Simulation summary

With r²SCAN, we obtain for the Ag-Au-Ga compound Ag₄Au₂Ga (P1̄, no. 2) a Ga 4p PDOS per atom integrated over occupied states of 2.5 and a mean energy of the filled gallium 4p states measured from the Fermi level of -3.64 eV.

With r2SCAN+rVV10, we obtain for zirconium trichloride (ZrCl₃) (C2/m, no. 12) a Zr 4d PDOS per atom integrated over occupied states of 2.5, a mean energy of the filled zirconium 4d states measured from the valence band edge of -3.81 eV, a Cl 3p PDOS per atom integrated over occupied states of 5.3 and a mean energy of the filled chlorine 3p states measured from the valence band edge of -4.88 eV.

Calculations on the yttrium cobalt germanide Y₂Co₃Ge (P6₃/mmc, no. 194) with r²SCAN yield an Y 4d PDOS per atom integrated over occupied states of 2.3, a mean energy of the filled yttrium 4d states measured from the Fermi level of -2.51 eV, a Co 3d PDOS per atom integrated over occupied states of 7.8, a mean energy of the filled cobalt 3d states measured from the Fermi level of -2.49 eV, a Ge 4s PDOS per atom integrated over occupied states of 1.4 and a mean energy of the filled germanium 4s states measured from the Fermi level of -9.28 eV.

With r2SCAN+rVV10, we obtain for the thallium cerium protactinium sulfide Tl₂Ce₂PaS₆ (C2/m, no. 12) a Tl 6s PDOS per atom integrated over occupied states of 1.9, a mean energy of the filled thallium 6s states measured from the valence band edge of -5.51 eV, a Tl 6p PDOS per atom integrated over occupied states of 0.8, a Ce 5d PDOS per atom integrated over occupied states of 1.7, a Ce 4f PDOS per atom integrated over occupied states of 1.2 and a mean energy of the filled cerium 4f states measured from the valence band edge of -0.60 eV.

Calculations on cesium nickel ferrocyanide (Cs₂NiFe(CN)₆) (Fm3̄m, no. 225) with r²SCAN yield a C 2p PDOS per atom integrated over occupied states of 2.5, a mean energy of the filled carbon 2p states measured from the valence band edge of -3.97 eV, a N 2p PDOS per atom integrated over occupied states of 3.8 and a mean energy of the filled nitrogen 2p states measured from the valence band edge of -3.93 eV.

With r2SCAN+rVV10, we obtain for GeRbSe₄Sm (P2₁2₁2₁, no. 19) a Rb 4p PDOS per atom integrated over occupied states of 6.0, a mean energy of the filled rubidium 4p states measured from the valence band edge of -10.55 eV, a Sm 5d PDOS per atom integrated over occupied states of 1.8, a Ge 4s PDOS per atom integrated over occupied states of 1.2, a mean energy of the filled germanium 4s states measured from the valence band edge of -9.42 eV and a Ge 4p PDOS per atom integrated over occupied states of 2.3.

With r²SCAN, we obtain for the Hf-Pd compound Hf₃Pd (P4/mmm, no. 123) a Hf 5d PDOS per atom integrated over occupied states of 3.0, a mean energy of the filled hafnium 5d states measured from the Fermi level of -1.69 eV, a Pd 4d PDOS per atom integrated over occupied states of 9.2 and a mean energy of the filled palladium 4d states measured from the Fermi level of -3.89 eV.

Calculations on the Pd-Ag-Au compound PdAg₃Au₈ (P1̄, no. 2) with r²SCAN yield a Pd 4d PDOS per atom integrated over occupied states of 9.5, a mean energy of the filled palladium 4d states measured from the Fermi level of -2.17 eV, an Ag 4d PDOS per atom integrated over occupied states of 9.9, a mean energy of the filled silver 4d states measured from the Fermi level of -4.57 eV, an Au 5d PDOS per atom integrated over occupied states of 9.8 and a mean energy of the filled gold 5d states measured from the Fermi level of -4.25 eV.

With r²SCAN, we obtain for the Pd-Au-Sn compound PdAu₆Sn (P6̄m2, no. 187) a Sn 5p PDOS per atom integrated over occupied states of 2.8 and a mean energy of the filled tin 5p states measured from the Fermi level of -4.50 eV.

With r²SCAN, we obtain for NaLaMgH6 (P3) a La 5d PDOS per atom integrated over occupied states of 2.1, a mean energy of the filled lanthanum 5d states measured from the valence band edge of -2.03 eV, a La 4f PDOS per atom integrated over occupied states of 0.2, a mean energy of the filled lanthanum 4f states measured from the valence band edge of -0.97 eV, a H 1s PDOS per atom integrated over occupied states of 1.4 and a mean energy of the filled hydrogen 1s states measured from the valence band edge of -2.00 eV.

With r²SCAN, we obtain for Ga₂GeMgO₆ (C2/c, no. 15) a Ge 4p PDOS per atom integrated over occupied states of 1.0, a mean energy of the filled germanium 4p states measured from the valence band edge of -4.39 eV, an O 2p PDOS per atom integrated over occupied states of 5.0 and a mean energy of the filled oxygen 2p states measured from the valence band edge of -2.59 eV.

Calculations on the gold gallium germanide Au₆GaGe (P1̄, no. 2) with r²SCAN yield a Ge 4s PDOS per atom integrated over occupied states of 1.8, a mean energy of the filled germanium 4s states measured from the Fermi level of -7.87 eV, a Ge 4p PDOS per atom integrated over occupied states of 2.6 and a mean energy of the filled germanium 4p states measured from the Fermi level of -4.18 eV.